DFT results

Calculations on R3m InSe(0001) on I41/a ZrGeO4(001) with r2SCAN+rVV10 yield a work of separation W_sep of 0.292 J/m2, a closest atomic contact across the interface of 3.19 Å and a potential step due to the interface dipole of -0.0406 eV.
Calculations on an YZn(110) (Pm-3m)/NbRuSb(110) (F-43m) junction with r2SCAN+rVV10 (remark: this method failed a lab check: work of separation) yield a work of separation W_sep of 2.92 J/m2.
With r2SCAN+rVV10, we obtain for P42/mnm TaO2(101) on Pca21 ZrO2(210), fit 2 (remark: this method failed a lab check: work of separation) a work of separation W_sep of 2.24 J/m2.
With r2SCAN+rVV10, we obtain for a PtCoO2(0001) (R-3m)/CaZn2P2(10-11) (P-3m1) junction (remark: this method failed a lab check: work of separation) a work of separation W_sep of 3.17 J/m2.
Calculations on a Ti2AlC(0001) (P6_3/mmc)/CaF2(111) (Fm-3m) junction with r2SCAN+rVV10 (remark: this method failed a lab check: work of separation) yield a work of separation W_sep of 0.99 J/m2.
Calculations on Fm-3m Au(111) on P63mc Ru7B3(0001) with r2SCAN+rVV10 yield a work of separation W_sep of 3.23 J/m2, a closest atomic contact across the interface of 2.67 Å and a Φ(Au) − Φ(Ru7B3) of 0.684 eV.
Calculations on a BaTiO3(11-20) (R3m)/BAs(110) (F-43m) junction with r2SCAN+rVV10 yield a work of separation W_sep of 1.51 J/m2, a closest atomic contact across the interface of 1.42 Å and a potential step due to the interface dipole of -1.84 eV.
With r2SCAN+rVV10, we obtain for a MoO2(100) (P4_2/mnm)/Fe3Si(110) (Fm-3m) junction a work of separation W_sep of 1.79 J/m2, a closest atomic contact across the interface of 1.65 Å and a Φ(MoO2) − Φ(Fe3Si) of 1.52 eV.
With r2SCAN+rVV10, we obtain for P-3m1 NiTe2(0001) on Pnma MoO3(100) (remark: this method failed a lab check: work of separation) a work of separation W_sep of 0.318 J/m2.
Calculations on a C(0001) (P6_3/mmc)/BiOI(001) (P4/nmm) junction with r2SCAN+rVV10 (remark: this method failed a lab check: work of separation) yield a work of separation W_sep of 0.27 J/m2.
With r2SCAN+rVV10, we obtain for a BeO(10-10) (P6_3mc)/SrMg2As2(10-11) (P-3m1) junction a work of separation W_sep of 0.614 J/m2, a closest atomic contact across the interface of 2.07 Å and a potential step due to the interface dipole of -0.0133 eV.
Calculations on a Ru7B3(0001) (P6_3mc)/Ag(111) (Fm-3m) junction with r2SCAN+rVV10 yield a work of separation W_sep of 3.09 J/m2, a closest atomic contact across the interface of 2.64 Å and a Φ(Ru7B3) − Φ(Ag) of 0.22 eV.
With r2SCAN+rVV10, we obtain for a Ta2C(01-11) (P-3m1)/GaP(110) (F-43m) junction (remark: this method failed a lab check: work of separation) a work of separation W_sep of 2.09 J/m2.
Calculations on a RuO2(110) (P4_2/mnm)/SnF3(100) (Fm-3m) junction with r2SCAN+rVV10 (remark: this method failed a lab check: work of separation) yield a work of separation W_sep of 0.88 J/m2.
Calculations on an Ag(100) (Fm-3m)/CaSb2O6(10-12) (P-31m) junction with r2SCAN+rVV10 (remark: this method failed a lab check: work of separation) yield a work of separation W_sep of 0.97 J/m2.
Calculations on a La(0001) (P6_3/mmc)/Ag3Sn(001) (Pmmn) junction with r2SCAN+rVV10 yield a work of separation W_sep of 2.15 J/m2, a closest atomic contact across the interface of 3.01 Å and a Φ(La) − Φ(Ag3Sn) of -1.02 eV.
With r2SCAN+rVV10, we obtain for R-3m PdCoO2(01-15) on I23 Bi12SiO20(100) (remark: this method failed a lab check: work of separation) a work of separation W_sep of 1.41 J/m2.
With r2SCAN+rVV10, we obtain for a NiSi(001) (Pnma)/NiAs(10-11) (P6_3/mmc) junction a work of separation W_sep of 2.80 J/m2 and a closest atomic contact across the interface of 2.23 Å.
Calculations on a CuAl2(101) (I4/mcm)/NiSi(111) (Pnma) junction with r2SCAN+rVV10 yield a work of separation W_sep of 3.11 J/m2, a closest atomic contact across the interface of 2.27 Å and a Φ(CuAl2) − Φ(NiSi) of 0.22 eV.
Calculations on a CuInTe2(110) (I-42d)/AgAlTe2(110) (I-42d) junction, coincidence cell 3 with r2SCAN+rVV10 yield an ideal work of separation of 0.32 J/m2, a minimum atom–atom separation across the interface of 2.33 Å and an interface dipole barrier of -0.08 eV.
Calculations on Fm-3m RbI(110) on R3m GeTe(11-20) with r2SCAN+rVV10 yield a work of separation W_sep of 0.257 J/m2, a closest atomic contact across the interface of 3.30 Å and a potential step due to the interface dipole of -0.822 eV.
Calculations on Sn(100) on Li2O(111) (antifluorite structure) with r2SCAN+rVV10 (remark: this method failed a lab check: a work of adhesion's change between two substrates) yield a work of separation W_sep of 0.41 J/m2, a min(W_sep, 2γ_metal) of 0.41 J/m2 and a contact angle θ of 108 degrees.
Calculations on a GeSb2Te4(0001) (R-3m)/CaBr2(100) (Pnnm) junction with r2SCAN+rVV10 yield a work of separation W_sep of 0.12 J/m2, a closest atomic contact across the interface of 3.74 Å and a potential step due to the interface dipole of -0.14 eV.
Calculations on Fm-3m Cu(111) on Fm-3m Na2Te(111) with r2SCAN+rVV10 (remark: this method failed a lab check: work of separation) yield a work of separation W_sep of 0.586 J/m2.